Task: estimate the r²SCAN result for CuAl2Cr3Se8 (R3m) (for T = 300 K).
Answer: a-axis lattice thermal conductivity 8.7 W/(m·K), κ_lat (b axis) 8.7 W/(m·K) and c-axis phonon thermal conductivity kph 8.5 W/(m·K)

Q: What does r²SCAN give for a (211) slab of Ba4CaB3N6 (Im-3m) (2 N (out of 3 N) termination above Ba2B2)?
A: The work function is 1.80 eV.

Q: What does r²SCAN give for Ba3GaO4F (I4/mcm)?
A: The hull distance is 0.0 meV atom⁻¹, the E_coh is 5.31 eV atom⁻¹ and the crystallographic density Dx is 6.12 g/cm³.

Q: What does vdW-DF3-opt2 give for Ti4CN3 (R-3m)?
A: The heat of formation is -1.74 eV atom⁻¹.

Q: What does r²SCAN give for CrPd12Bi3 (P4/mmm)?
A: The computed bandgap energy is 0.00 eV.

Task: estimate the r²SCAN result for BaBiSbO6 (P-31c) (for T = 300 K).
Answer: κL along a in a single 100 nm grain 4.3 W/(m·K), intragrain lattice thermal conductivity along b for a grain size of 100 nm 4.3 W/(m·K) and intragrain lattice thermal conductivity along c for a grain size of 100 nm 2.0 W/(m·K)

Q: What does vdW-DF give for TaCuTe2 (P21/m)?
A: The DOS near EF (about ±0.2 eV) is 0.303 states/eV per atom.

Task: estimate the HSE06 result for Hf3TiO8 (P-1).
Answer: computed lowest direct bandgap 4.66 eV

Task: estimate the vdW-DF2 result for Cr2MoVN4 (P-6m2) (ε_biax = -2.25% in the (0001) plane).
Answer: volume per atom 9.1 Å³ per atom

Q: What does r2SCAN, quasi-harmonic to first order give for Hf2ZrSi2 (P4/mbm)?
A: The mean linear thermal expansion coefficient at 300 K from r2SCAN is 7.2 ppm/°C, the mean αL (r²SCAN, 300–1000 K) is 7.8 ppm/°C, the average Grüneisen parameter at 300 K (r2SCAN) is 1.46 and the constant-volume thermal pressure coefficient at 300 K from the r2SCAN functional is 3.06 MPa/K.

Q: What does r²SCAN give for Na5Dy4Si4O16F (I-4)?
A: The average Bader volume of Na is 8.5 Å^3, the average Bader volume of Dy is 12.8 Å^3, the average Bader volume of Si is 2.7 Å^3, the average Bader volume of O is 15.2 Å^3 and the average Bader volume of F is 11.5 Å^3.

Task: estimate the PBEsol result for Hf2Nb2CN3 (P-3m1).
Answer: lowest Γ-point phonon frequency excluding acoustic modes (imaginary reported as negative) 98.08 1/cm, ρab (phonon-limited, 300 K) 61.44 μΩ-cm, phonon contribution to the c-axis resistivity at 300 K 25.75 μΩ-cm, electron-phonon coupling parameter 0.445 and mean free path of electrons at 300 K 4.296 nm

Q: What does a dielectric-dependent hybrid+SOC give for the NaTaO3/La0.5Y0.5Al0.75Sc0.25O3 heterojunction on a (001) SrTiO3 substrate?
A: The VBO (NaTaO3 relative to La0.5Y0.5Al0.75Sc0.25O3) is -0.137 eV, the computed band gap Eg of NaTaO3 is 4.45 eV and the computed band gap Eg of La0.5Y0.5Al0.75Sc0.25O3 is 6.89 eV.

Task: estimate the r²SCAN result for Sr6Ta2O11 (P1).
Answer: spontaneous polarization 9.0 μC/cm², ferroelectric switching barrier (upper bound) 37.2 meV atom⁻¹, upper bound on the polar well depth -2.5 meV atom⁻¹, intrinsic coercive field Ec (upper bound) 165 MV/cm and total-energy difference E(nonpolar reference) − E(polar) -2.5 meV atom⁻¹

Q: What does r²SCAN give for RhSbSe3 (Pnma)?
A: The ratio of bulk modulus to shear modulus is 1.68, the P-wave velocity VP is 3.49 km/s, the transverse elastic wave velocity vt is 2.01 km/s, the Debye-averaged speed of sound is 2.24 km/s, the Debye temp. is 234 K and the theoretical minimum κL is 0.52 W/(m·K).

Q: What does r2SCAN+rVV10 give for the 121Sb Mössbauer parameters of Ba5Bi2Sb (Pbam)?
A: The Sb Mössbauer isomer shift with respect to InSb is 0.78 mm/s, the quadrupole coupling eQV_zz at the Sb site is -5.69 mm/s, the Vzz(Sb) is 13.0 ×10²¹ V/m² and the Sb quadrupolar asymmetry parameter ηQ is 0.34.